Computed values

Calculations on orthorhombic InLaPo2 [Amm2] with r2SCAN+rVV10 yield a VB1–VB2 splitting of 1.07 eV.
Calculations on monoclinic UPb2K2S6 [C2/m] with r2SCAN+rVV10 yield a VB1–VB2 splitting of 0.45 eV.